{"compound": "ErH2(BH4)", "space_group": "#11", "method": "r²SCAN+rVV10", "cell volume (Z = 2) [Å³]": 125.8}
{"compound": "SO2", "space_group": "#41", "method": "rev-vdW-DF2", "conventional cell volume [Å³]": 214.9, "number of atoms in the cell": 12}
{"compound": "Mg2Cd2S3Se", "space_group": "#65", "method": "PET-OMAD-S (machine-learned potential)", "conventional cell volume [Å³]": 309.9, "number of formula units Z": 2}
{"compound": "HfSc2Ru4In", "space_group": "C2/m", "method": "PET-OMat-S (machine-learned potential)", "unit cell volume [Å³]": 267.1, "number of formula units Z": 2}
{"compound": "C13H14N2O4", "space_group": "P-1", "method": "r²SCAN+rVV10", "volume of the conventional unit cell [Å³]": 614.5, "number of formula units Z": 2}
{"compound": "CsSnSe3", "space_group": "#2", "method": "r²SCAN+rVV10", "cell volume V [Å³]": 337.8, "number of formula units Z": 2}
{"compound": "MnAg", "space_group": "Pm-3m", "method": "DFT-PBEsol", "remark": "not the ground state", "volume of the unit cell [Å³]": 31.52, "number of formula units Z": 1, "volume per atom [Å³]": 15.76}
{"compound": "Nb10V14GaSn7H2", "space_group": "Pmm2", "method": "DFT-r2SCAN", "cell volume V (34 atoms) [Å³]": 544.3}
{"compound": "VMoB3", "space_group": "#12", "method": "DFT-PBEsol", "cell volume V [Å³]": 348.0, "number of formula units Z": 8, "volume per atom [Å³]": 8.701}
{"compound": "In2Cr2F7", "space_group": "#65", "method": "r²SCAN+U", "unit-cell volume [Å³]": 308.0, "number of atoms in the cell": 22}
{"compound": "Li2CaPb", "space_group": "#225", "method": "DFT-r2SCAN", "unit cell volume (16 atoms) [Å³]": 342.2}
{"compound": "NaSbTe2", "space_group": "#166", "method": "DFT (LDA)", "volume of the conventional unit cell (hexagonal axes) [Å³]": 357.3, "number of formula units Z": 3, "volume per atom [Å³]": 29.77}
{"compound": "NbTiSi", "space_group": "#189", "method": "HISS", "unit cell volume [Å³]": 139.7, "number of atoms in the cell": 9}
{"compound": "Fe7Co", "space_group": "#229", "method": "DFT-r2SCAN", "cell volume V (16 atoms) [Å³]": 184.6}
{"compound": "BaGa2Te4", "space_group": "#125", "method": "r²SCAN+D3(BJ)-ATM", "unit-cell volume [Å³]": 489.6, "number of atoms in the cell": 14}
{"compound": "NbZrSn2O8", "space_group": "#115", "method": "DFT-PBEsol", "volume of the conventional unit cell [Å³]": 134.6, "number of atoms in the cell": 12, "volume per atom [Å³]": 11.22}
{"compound": "GaAsSSe3", "space_group": "P1", "method": "DFT-HSE06", "unit cell volume (6 atoms) [Å³]": 165.9}
{"compound": "Li2B4O7", "space_group": "#110", "method": "BLYP", "unit cell volume (104 atoms) [Å³]": 1033}
{"compound": "Zr3Ge3Ta2C2", "space_group": "#69", "method": "PET-MAD-S 1.6 (machine-learned potential)", "volume of the conventional unit cell (Z = 4) [Å³]": 664.1}
{"compound": "Ga4N2PAs", "space_group": "#25", "method": "DFT-r2SCAN", "unit-cell volume [Å³]": 127.4, "number of atoms in the cell": 8}
{"compound": "Zr4Ir3RhPt4Zn4", "space_group": "#215", "method": "DFT-PBEsol", "unit cell volume (16 atoms) [Å³]": 252.9, "volume per atom [Å³]": 15.81}
{"compound": "WTa", "space_group": "#65", "method": "DFT-PBE", "unit cell volume (4 atoms) [Å³]": 67.65}
{"compound": "Li2NdCuOSeS", "space_group": "#129", "method": "r²SCAN+rVV10", "cell volume V [Å³]": 230.2, "number of formula units Z": 2}
{"compound": "Ni3AgCu2Sn2", "space_group": "#6", "method": "PET-OMat-S (machine-learned potential)", "unit-cell volume [Å³]": 114.9, "number of formula units Z": 1}
{"compound": "LiZrPdAl", "space_group": "#215", "method": "DFT-r2SCAN", "unit-cell volume [Å³]": 257.6, "number of atoms in the cell": 16, "volume per atom [Å³]": 16.10}
{"compound": "orthorhombic MgSiN2", "space_group": "#33", "method": "DFT-PBEsol", "unit cell volume [Å³]": 170.5, "number of formula units Z": 4}
{"compound": "Li2Zn2O3", "space_group": "C2", "method": "DFT-r2SCAN", "volume of the unit cell [Å³]": 139.3, "number of atoms in the cell": 14, "volume per atom [Å³]": 9.950}
{"compound": "ZnSiP2", "space_group": "Pna21", "method": "DFT-r2SCAN", "unit-cell volume [Å³]": 303.0, "number of formula units Z": 4}
{"compound": "Co2Sb2O5", "space_group": "#15", "method": "r²SCAN+U+rVV10", "volume of the conventional unit cell [Å³]": 631.8, "number of atoms in the cell": 36}
{"compound": "Zn6TeSO4", "space_group": "#8", "method": "MACE-MPA-0 (machine-learned potential)", "unit cell volume (24 atoms) [Å³]": 371.2}
{"compound": "AuAl", "space_group": "#166", "method": "r²SCAN+D3(BJ)", "unit cell volume (hexagonal axes, 6 atoms) [Å³]": 98.53}
{"compound": "YVO3", "space_group": "#221", "method": "DFT-PBE", "remark": "not the ground state", "volume of the conventional unit cell [Å³]": 55.88, "number of formula units Z": 1}